HfZrSi (space group P63/mmc) by r2SCAN => out-of-plane (c-axis) ρλ product 20.25 10⁻¹⁶ Ω m²
BaCuGa3 (space group I4mm) by r2SCAN => out-of-plane (c-axis) ρλ product 21.73 10⁻¹⁶ Ω m²
MoB2 (space group I41/amd), at the lattice parameters of TaB2 by r2SCAN => out-of-plane (c-axis) ρλ product 10.55 10⁻¹⁶ Ω m²
CaAu2In2 (space group I4/mmm) by r2SCAN => out-of-plane (c-axis) ρλ product 12.04 10⁻¹⁶ Ω m²
MgAu2AgAl2 (space group P-3m1) by PBEsol => out-of-plane (c-axis) ρλ product 12.21 10⁻¹⁶ Ω m²